First-principles data

PET-OMat-S (machine-learned potential) predicts that InGa4AlSb6 (Cm) has a cell volume V of 746.2 Å³, a number of atoms in the cell of 24 and a volume per atom of 31.09 Å³.
DFT (LDA) predicts that UPd2Si2 (I4/mmm) has a volume of the conventional unit cell of 160.4 Å³ and a number of formula units Z of 2.
DFT (LDA) predicts that FePSe (Pmn21) has a unit cell volume (6 atoms) of 84.69 Å³ and a volume per atom of 14.12 Å³.
DFT-PBE predicts that ordered W0.5Mo0.5O3 (Pmma) has a unit cell volume of 231.2 Å³ and a number of atoms in the cell of 16.
DFT-r2SCAN gives CuAuCdO (Pbcm) a unit-cell volume of 890.9 Å³ and a number of atoms in the cell of 64.
optB86b-vdW gives pseudo-hollandite TlCr5Se8 a unit cell volume of 571.8 Å³ and a number of atoms in the cell of 28.
HISS predicts that Ti2Ag4Ni2B (I4/mmm) has a conventional cell volume of 278.1 Å³ and a number of atoms in the cell of 18.
DFT-HSE06 predicts that Hf3TiC2N2 (P-6m2) has a unit-cell volume of 92.19 Å³ and a number of formula units Z of 1.